r2SCAN gives a neutral Si vacancy in LaFeSi2 (lanthanum iron silicide) [Cmcm] (4c site (0, 0.46, 0.25), under Si-rich conditions) a defect formation enthalpy ΔHf of 0.8 eV. HSE06 predicts that a neutral Al vacancy (4-fold site) in CaCu2Al2 [I4/mmm] (30-atom cell, from the pure elements) (remark: doubtful: it includes the strain energy of another functional's geometry) has a defect formation enthalpy ΔHf of 1.5 eV. PBEsol gives a neutral C interstitial in VCr3 [Cmcm] (32-atom cell, V-rich) a defect formation enthalpy ΔHf of 0.9 eV. r2SCAN predicts that a neutral Si vacancy in ordered Ge0.75Si0.25 [P-4m2] (Si-rich regime) has a defect formation enthalpy ΔHf of 3.0 eV. r2SCAN gives a neutral In vacancy (site 2 of 5) in ordered In0.625Al0.375As [Pm] (32 atoms per supercell, pure elements as reference) (remark: doubtful) a defect formation enthalpy ΔHf of 3.7 eV. rVV10 gives a neutral S vacancy (next to 1 Ta and 2 Ti) in TiSnTaS6 (titanium tin tantalum sulfide) [Cm] (27 atoms per supercell, pure elements as reference) a defect formation enthalpy ΔHf of 2.1 eV. r2SCAN+rVV10 gives a neutral As vacancy in trechmannite (AgAsS2) (As-rich regime) a defect formation enthalpy ΔHf of 2.1 eV. r2SCAN+rVV10 gives a neutral Bi vacancy in Pr3Au3Bi4 [I-43d] (Bi-rich) (remark: ends as Au on Bi's site beside a vacancy of Au) a defect formation enthalpy ΔHf of 1.8 eV.